DFT results

Formula  Space group  Case  Functional  Result
FeCo₂Sn intermetallic  P4/mmm  -1.6% biaxial strain parallel to (001)  MACE-MPA-0 (machine-learned potential)  E_strain 2.902 meV atom⁻¹; average in-plane stress (tensile positive) -2.038 GPa
ordered HgSn₀.₅Si₀.₅As₂  I-4  +1% biaxial strain parallel to (001)  Hartree-Fock+SOC  E_strain 1.573 meV atom⁻¹; average in-plane stress (tensile positive) 0.968 GPa
BeZnSeTe  R3m  uniaxial strain ∥ [1-100]: +3%  PBEsol  E_strain 5.235 meV atom⁻¹; tension-positive uniaxial stress 2.681 GPa
CoIn₈ intermetallic  P-62m  +0.75% biaxial strain parallel to (0001)  PET-OMat-S (machine-learned potential)  E_strain 0.375 meV atom⁻¹; average in-plane stress (tensile positive) 0.319 GPa
indium sulfide In₂S₃  C2/m  +1% biaxial strain parallel to (001)  r²SCAN  E_strain 1.620 meV atom⁻¹; average in-plane stress (tensile positive) 1.088 GPa
Pt₃Ni intermetallic  P4/mmm  uniaxial strain ∥ [001]: +1.6%  EAM (force field)  E_strain 1.059 meV atom⁻¹; tension-positive uniaxial stress 1.532 GPa
cristobalite-type GeO₂  P4₁2₁2  uniaxial ε_[100] = +2.25%, ε_⊥ = 0  r²SCAN  E_strain 1.097 meV atom⁻¹; tension-positive uniaxial stress 1.050 GPa
beryllium zinc sulfide BeZnS₂  P3m1  uniaxial strain ∥ [1-100]: -2%  PBEsol  E_strain 2.638 meV atom⁻¹; tension-positive uniaxial stress -2.328 GPa
molybdenum chromium carbide MoCr₂C  Cmcm  uniaxial strain ∥ [100]: +1.5%  PET-OMat-S (machine-learned potential)  E_strain 1.925 meV atom⁻¹; tension-positive uniaxial stress 3.892 GPa
CsCl-type FeSi  -  +1% biaxial strain parallel to (110)  TM  E_strain 2.789 meV atom⁻¹; average in-plane stress (tensile positive) 4.357 GPa
CsK₄CuO₂Se  P4/mmm  uniaxial strain ∥ [001]: +1.5%  r²SCAN  E_strain 1.046 meV atom⁻¹; tension-positive uniaxial stress 0.749 GPa
scandium sulfide Sc₂S₃  Fddd  +2.4% biaxial strain parallel to (001)  SevenNet-l3i5 (machine-learned potential)  E_strain 8.060 meV atom⁻¹; average in-plane stress (tensile positive) 2.414 GPa